Simulation summary

At the DFT (r2SCAN) level, H₅InRb₂ [I4mm] shows a unit cell volume of 325.5 Å³ and a number of atoms in the cell of 16.
At the DFT (r2SCAN) level, Ca₄GePd₃ [Pmn2₁] shows a unit cell volume (16 atoms) of 387.2 Å³.
According to EAM (force field), Co₈MoNi [P3m1] has a unit cell volume (10 atoms) of 117.1 Å³.
According to DFT (PBE), Fe2SSe [P21/m] has a unit cell volume of 123.1 Å³, a number of atoms in the cell of 8 and a volume per atom of 15.38 Å³.
According to DFT (r2SCAN), Al₂PdRu₂ [Fmm2] has a unit cell volume of 273.6 Å³ and a number of atoms in the cell of 20.
According to r²SCAN+U, MnO₃Pd [Fddd] has a unit cell volume of 935.2 Å³ and a number of atoms in the cell of 80.
According to r²SCAN+U+rVV10, NiMo2O7 [Pc] has a unit cell volume (40 atoms) of 452.0 Å³.
At the DFT (PBEsol) level, Cu3InSn3Bi [Pmm2] shows a unit cell volume of 175.8 Å³ and a number of atoms in the cell of 8.
At the r²SCAN+rVV10 level, Mg2CdTe3 [Imm2] shows a unit cell volume (12 atoms) of 405.2 Å³.
At the DFT (r2SCAN) level, Au₈FeMnSc₂ [I4/mmm] shows a unit cell volume (Z = 2) of 418.5 Å³ and a volume per atom of 17.44 Å³.
According to rev-vdW-DF2, BiGe₂Sb₃Te₈ [Cm] has a unit cell volume (Z = 2) of 854.2 Å³ and a volume per atom of 30.51 Å³.
According to MACE-MPA-0+D3(BJ) (machine-learned potential), HfO₆Zr₂ [I4/mmm] has a unit cell volume of 199.4 Å³ and a number of atoms in the cell of 18.
At the r²SCAN+SOC level, AsGa₅P₄ [I4̄m2] shows a unit cell volume of 414.4 Å³ and a number of formula units Z of 2.
According to r²SCAN+rVV10, Cs₂Se₆ThU [Fm3̄m] has a unit cell volume of 1354 Å³ and a number of formula units Z of 4.
According to hybrid DFT (HSE06), NOP [P2₁2₁2₁] has a unit cell volume (Z = 4) of 150.2 Å³.
According to WC, Cs4BeAsP [R3m] has a unit cell volume (hexagonal axes, Z = 3) of 843.2 Å³.
At the hybrid DFT (HSE06) level, AsBaBiO₆ [P312] shows a unit cell volume of 138.5 Å³ and a number of atoms in the cell of 9.
According to DFT (r2SCAN), Ga₂TiZn [P4/mmm] has a unit cell volume (Z = 2) of 119.1 Å³.
According to MACE-MPA-0+D3(BJ) (machine-learned potential), HfTiS4 [P-3m1] has a unit cell volume of 121.6 Å³, a number of atoms in the cell of 6 and a volume per atom of 20.26 Å³.
According to DFT (r2SCAN), SrY₃Zn₂ [P4/mmm] has a unit cell volume (Z = 1) of 173.4 Å³.
According to PBE+D3, CaTa4O11 [P6322] has a unit cell volume of 415.4 Å³, a number of formula units Z of 2 and a volume per atom of 12.98 Å³.
According to rVV10, rock-salt GeS [Fm3̄m] has a unit cell volume (Z = 4) of 167.0 Å³ and a volume per atom of 20.87 Å³.
At the PET-MAD-S 1.6 (machine-learned potential) level, Au₂CaScTa [I4̄m2] shows a unit cell volume of 227.9 Å³, a number of formula units Z of 2 and a volume per atom of 22.79 Å³.
According to PET-OMat-S (machine-learned potential), Fe₁₃Ni₃ [P4/mmm] has a unit cell volume of 184.8 Å³ and a number of formula units Z of 1.
At the PET-MAD-S 1.6 (machine-learned potential) level, ZrGe [Fm-3m] shows a unit cell volume of 163.2 Å³ and a number of formula units Z of 4.
At the EAM (force field) level, TiW₂ [I4/mmm] shows a unit cell volume (Z = 2) of 98.13 Å³ and a volume per atom of 16.35 Å³.
At the DFT (r2SCAN) level, Al₄C₄Hf [P3̄m1] shows a unit cell volume of 210.1 Å³ and a number of formula units Z of 2.
According to rev-vdW-DF2, NbS₂Se₆W₃ [P6̄m2] has a unit cell volume of 243.1 Å³ and a number of formula units Z of 1.
According to DFT (r2SCAN), Al₂Ti [I4₁/amd] has a unit cell volume (24 atoms) of 377.0 Å³ and a volume per atom of 15.71 Å³.
According to DFT (PBEsol), AuBaMg₂Zn [I4mm] has a unit cell volume of 247.2 Å³ and a number of atoms in the cell of 10.
According to DFT (PBE), H2HfWO6 [R-3] has a unit cell volume (hexagonal axes) of 277.0 Å³ and a number of atoms in the cell of 30.
At the r²SCAN+rVV10 level, S [P3₁21] shows a unit cell volume of 74.28 Å³, a number of atoms in the cell of 3 and a volume per atom of 24.76 Å³.